DFT results

## Mg7NiSi4O16 (space group P-1), at 600 K
r2SCAN+U results
50% thermal conductivity accumulation frequency at 100 nm grain size: 123 cm⁻¹
90% thermal conductivity accumulation frequency at 100 nm grain size: 330 cm⁻¹